DFT results

monoclinic Ga3Nb4Y2C3 [C2/c] / r²SCAN / hull distance 34 meV per atom / cohesive energy (E_coh) 6.13 eV atom⁻¹ / electronic DOS g(EF) 0.44 per eV per atom / Sommerfeld parameter γ from the bare DOS at EF 12.4 mJ/(mol K²) / density ρ 6.92 g/cm3
orthorhombic Y3SbS [Cmcm] / r2SCAN+rVV10 / hull distance 0.0 meV per atom / cohesive energy (E_coh) 5.31 eV atom⁻¹ / electronic DOS g(EF) 0.52 per eV per atom / Sommerfeld parameter γ from the bare DOS at EF 6.10 mJ/(mol K²) / density ρ 5.46 g/cm3 / formation energy per atom including spin-orbit coupling -1.530 eV atom⁻¹
cubic PbAgRb2F6 [Fm-3m] / r²SCAN / hull distance 31 meV per atom / cohesive energy (E_coh) 3.60 eV atom⁻¹ / electronic DOS g(EF) 0.15 per eV per atom / Sommerfeld parameter γ from the bare DOS at EF 3.5 mJ/(mol K²) / density ρ 5.27 g/cm3 / formation energy per atom including spin-orbit coupling -2.326 eV atom⁻¹
rhombohedral SbAsP2 [R3m] / r2SCAN+rVV10 / hull distance 117 meV per atom / cohesive energy (E_coh) 3.13 eV atom⁻¹ / electronic DOS g(EF) 0.14 per eV per atom / Sommerfeld parameter γ from the bare DOS at EF 1.32 mJ/(mol K²) / density ρ 4.78 g/cm3 / formation energy per atom including spin-orbit coupling 0.114 eV atom⁻¹
tetragonal ZnPd4Ca2Si3 [P-4m2] / r²SCAN / hull distance 24 meV per atom / cohesive energy (E_coh) 4.36 eV atom⁻¹ / electronic DOS g(EF) 0.46 per eV per atom / Sommerfeld parameter γ from the bare DOS at EF 10.9 mJ/(mol K²) / density ρ 6.14 g/cm3
orthorhombic W3Nb13 [Amm2] / r²SCAN / hull distance 11 meV per atom / cohesive energy (E_coh) 6.73 eV atom⁻¹ / electronic DOS g(EF) 1.18 per eV per atom / Sommerfeld parameter γ from the bare DOS at EF 44.5 mJ/(mol K²) / density ρ 10.41 g/cm3 / formation energy per atom including spin-orbit coupling -0.005 eV atom⁻¹
tetragonal Ga2Cu2Hf [P4/nmm] / r²SCAN / hull distance 83 meV per atom / cohesive energy (E_coh) 4.23 eV atom⁻¹ / electronic DOS g(EF) 0.36 per eV per atom / Sommerfeld parameter γ from the bare DOS at EF 4.25 mJ/(mol K²) / density ρ 9.79 g/cm3 / formation energy per atom including spin-orbit coupling -0.260 eV atom⁻¹
Y2Co2Ag [P4/mbm] / r²SCAN / hull distance 135 meV per atom / cohesive energy (E_coh) 4.19 eV atom⁻¹ / electronic DOS g(EF) 0.63 per eV per atom / Sommerfeld parameter γ from the bare DOS at EF 7.50 mJ/(mol K²) / density ρ 6.78 g/cm3
Pu2Pd2In [P4/mbm] / r²SCAN / hull distance 0.0 meV per atom / cohesive energy (E_coh) 4.10 eV atom⁻¹ / electronic DOS g(EF) 1.07 per eV per atom / Sommerfeld parameter γ from the bare DOS at EF 12.55 mJ/(mol K²) / density ρ 11.82 g/cm3 / formation energy per atom including spin-orbit coupling -0.669 eV atom⁻¹
monoclinic Zn3Au2Pt [C2/c] / r²SCAN / hull distance 50 meV per atom / cohesive energy (E_coh) 3.14 eV atom⁻¹ / electronic DOS g(EF) 0.29 per eV per atom / Sommerfeld parameter γ from the bare DOS at EF 4.08 mJ/(mol K²) / density ρ 14.23 g/cm3 / formation energy per atom including spin-orbit coupling -0.313 eV atom⁻¹
orthorhombic IrMg6 [Cmcm] / r²SCAN / hull distance 42 meV per atom / cohesive energy (E_coh) 2.68 eV atom⁻¹ / electronic DOS g(EF) 0.44 per eV per atom / Sommerfeld parameter γ from the bare DOS at EF 7.21 mJ/(mol K²) / density ρ 3.97 g/cm3 / formation energy per atom including spin-orbit coupling -0.185 eV atom⁻¹
monoclinic Zn3Ag2Cu [C2/m] / r²SCAN / hull distance 70 meV per atom / cohesive energy (E_coh) 2.35 eV atom⁻¹ / electronic DOS g(EF) 0.26 per eV per atom / Sommerfeld parameter γ from the bare DOS at EF 3.66 mJ/(mol K²) / density ρ 8.94 g/cm3